First-principles data

At the r2SCAN level, a (02-21)-oriented Ca<sub>3</sub>Y<sub>3</sub>Ni<sub>4</sub>Al<sub>6</sub>O<sub>24</sub> surface (space group R-3c) (remark: may be polar) shows a surface formation energy of 1.6 J m-2.

At the r2SCAN level, EuSnSbO<sub>6</sub> (space group P312) (for T = 300 K) shows a κ<sub>L</sub>,a of 9.8 W/(m K), a LTC along the b-axis of 9.8 W/(m K) and a c-axis phonon thermal conductivity k<sub>ph</sub> of 7.4 W/(m K).

According to HSE06, Al on Hf's site next to Sc on Hf's site in HfZrO4 (space group Pc) (an ordered alloy) has a pairing energy for E<sub>F</sub> at midgap (> 0 is attractive) of -0.08 eV and a pairing energy for E<sub>F</sub> at the CBM (> 0 is attractive) of -0.08 eV.

At the HSE06 level, Ti-site Tb in TiSiO4 (titanium orthosilicate) (space group F-43m) (remark: further charges may be stable; 4f levels left out) shows an acceptor ionization energy (0/−1) of 1.19 eV and a (0/−1) thermodynamic transition level below the conduction band edge of 4.67 eV.

At the PBEsol+DMFT level, TiPt<sub>5</sub>P (titanium platinum phosphide) (space group P4/mmm) ((001) biaxial strain, ε = +1%) shows a largest local d moment surviving at long times in the paramagnet of 0.208 μB, a largest instantaneous d-shell moment m<sub>inst</sub> of 1.559 μB and a quasiparticle mass enhancement 1/Z of 1.093.

At the PBEsol level, MoPt<sub>3</sub> intermetallic (space group R-3m) shows a DOS within ~0.2 eV of E<sub>F</sub> of 0.877 states/eV per atom, a ⟨v<sub>F</sub>⟩ of 4.934 10⁵ m/s, a VRH shear modulus G of 91.50 GPa, a Hill-averaged Young's modulus of 248.0 GPa, an elastic tensor component C<sub>11</sub> of 427.9 GPa and an elastic tensor component C<sub>12</sub> of 259.3 GPa.

According to r²SCAN+U, α-CrPO<sub>4</sub> has an electron DOS effective mass of 6.1 m_e, a N<sub>c</sub> at room temperature of 3.8e+20 per cm³, an energy offset of the next same-spin conduction band of 0.00 eV, a m<sub>h</sub>* of 7.3 m_e, a hole density-of-states effective mass of 7.0 m_e and a hole effective density of states (Nv) at room temperature of 4.6e+20 per cm³.

At the r2SCAN level, WPt intermetallic (space group Pmma) shows an average Bader charge of W of 0.86 e and an average Bader charge of Pt of -0.86 e.

In the lab, MoO3 (Pnma) shows a highest zone-centre phonon of 996 cm⁻¹ (298 K, b_u Mo-O stretch, infrared). At the r2SCAN level, MoO<sub>3</sub> (molybdenum oxide) (space group P6<sub>3</sub>/m) (remark: without LO-TO splitting) shows a top zone-centre optical mode of 1046 1/cm.

At the r2SCAN level, a (100)-oriented half-Heusler YbPtSb surface (terminated by a half layer of Pt, with YbSb beneath) shows an isotropic part of the surface stress tensor (positive for tension) of 0.2 N/m.

According to HSE06, ScTiIrGa (space group P4mm) has a formation energy of -0.8 eV atom⁻¹.

According to r²SCAN+rVV10, YMgScSe4 (space group Imma) has a constant-volume specific heat (Cv, 298 K) of 0.347 J g⁻¹ K⁻¹.

At the r2SCAN level, V<sub>3</sub>Co<sub>2</sub>Pt<sub>3</sub> intermetallic (space group Pmmm) shows a main component V<sub>zz</sub> of the EFG tensor at Co of 2.44 ×10²¹ V/m², a magnitude of e²qQ/h at the Co site of 24.7 MHz and a max. NQR freq. (Co) of 5.30 MHz.

According to mBJ, GeSi4C5 (space group I-4m2) has a hole conductivity effective mass (directional harmonic mean) of 0.514 m_e.

According to PBEsol, Ag<sub>2</sub>HfSe<sub>3</sub> (silver hafnium selenide) (space group Imm2) has a VRH shear modulus G of 8.26 GPa, a Hill-averaged Young's modulus of 23.57 GPa, an isotropic Poisson ratio (VRH) of 0.426, an aggregate compressional wave velocity V<sub>P</sub> of 3.113 km s⁻¹ and a speed of sound (shear waves, polycrystal) of 1.117 km s⁻¹.

At the TM level, NbHf2SiC4 (space group P3m1) shows a DOS within ~0.2 eV of E<sub>F</sub> of 0.428 states/eV per atom.